r²SCAN predicts that cubic mercury scandium sulfide (HgSc2S4) (Fd-3m) has an effective mass of electrons of 0.16 mₑ. LAK predicts that rhombohedral AlGaB2N4 (R3m) has an effective mass of electrons of 0.43 mₑ. r2SCAN+D3(BJ) gives trigonal Hf3Br2Cl4 (P3m1) an effective mass of electrons of 0.61 mₑ. r2SCAN+rVV10 gives monoclinic rubidium calcium beryllium selenide (Rb2CaBe2Se4) (C2/m) an effective mass of electrons of 0.46 mₑ. r²SCAN gives HfZrNi2GaSb (Fdd2) (remark: doubtful) an effective mass of electrons of 0.60 mₑ. r2SCAN+U gives monoclinic Pb2NiP2O8 (P2_1/c) an effective mass of electrons of 6.90 mₑ. r²SCAN gives Ca3ZnAl4O10 (Pca21) an effective mass of electrons of 0.46 mₑ. r²SCAN gives Tl3Y(BO3)2 (P-3m1) an effective mass of electrons of 0.85 mₑ. r²SCAN gives tetragonal NaO4 (P4/mbm) an effective mass of electrons of 9.30 mₑ. r²SCAN gives monoclinic ScRbSiO4 (P2_1/m) an effective mass of electrons of 2.30 mₑ. r2SCAN+rVV10 predicts that triclinic C8H8NO9Pr (P-1) has an effective mass of electrons of 4.10 mₑ. r2SCAN+U predicts that ZnCoF6 (R-3) has an effective mass of electrons of 30.00 mₑ. r²SCAN gives tetragonal HgMgSi2P4 (I-4) an effective mass of electrons of 0.27 mₑ. EV93 gives B4PAs2Sb (Cm) an effective mass of electrons of 0.32 mₑ. r²SCAN predicts that monoclinic NdRbP4O12 (P2_1/c) has an effective mass of electrons of 0.60 mₑ. GLLB-SC predicts that orthorhombic indium aluminum arsenide (InAl2As3) (Imm2) has an effective mass of electrons of 0.10 mₑ. LAK predicts that Mg6SnO8 (Fm-3m) (+1.5% biaxial strain in the (001) plane, other dimensions held) has an effective mass of electrons of 0.35 mₑ. MS2 predicts that tetragonal potassium gallium selenide (KGaSe2) (I-42d) (on the lattice of KInSe2) has an effective mass of electrons of 0.36 mₑ. r²SCAN predicts that tetragonal MgBa2Ge2O7 (P-42_1m) has an effective mass of electrons of 0.43 mₑ. rVV10 predicts that triclinic nickel tantalum bromide (NiTa2Br12) (P-1) (remark: doubtful) has an effective mass of electrons of 2.19 mₑ. r2SCAN+rVV10 predicts that K4Ag2AsP (Amm2) has an effective mass of electrons of 0.40 mₑ. r²SCAN gives TlAlCr2O8 (C2/m) an effective mass of electrons of 3.40 mₑ. mBJ gives cubic HfAg2SO6 (Fm-3m) an effective mass of electrons of 0.53 mₑ. r2SCAN+rVV10 gives tetragonal Eu2Rb2SbAs (P4mm) an effective mass of electrons of 1.20 mₑ. optB88-vdW gives tetragonal strontium lithium oxide (SrLi2O2) (I4_1/amd) an effective mass of electrons of 0.45 mₑ. r²SCAN gives AlNbO4 (I-4m2) (started as I-4m2) (remark: doubtful) an effective mass of electrons of 0.58 mₑ. r2SCAN+D4 gives orthorhombic Ga5P4Sb (Imm2) (remark: doubtful) an effective mass of electrons of 0.30 mₑ. r²SCAN predicts that monoclinic Mg2Si2Bi3Sb (C2) has an effective mass of electrons of 0.03 mₑ. PBEsol gives tetragonal Cs2TeCl4Br2 (I4/mmm) an effective mass of electrons of 0.52 mₑ. HSE06 predicts that orthorhombic Ga2AsP (Pca2_1) (2 + 2 superlattice) has an effective mass of electrons of 0.17 mₑ. r²SCAN predicts that triclinic lanthanum titanium oxide (La2Ti3O9) (P-1) has an effective mass of electrons of 2.70 mₑ. r2SCAN+rVV10 gives Sn4TeS3 (Pmn21) an effective mass of electrons of 0.40 mₑ.